DFT results

crystal  symmetry  case  method  result
tetragonal In2CdSiN4  No. 121  at p = 5 GPa  hybrid DFT (HSE06)  volume 13.1 Å³/atom
hexagonal Au6K4S5  No. 190  -  r2SCAN+rVV10  energy of formation -0.70 eV/atom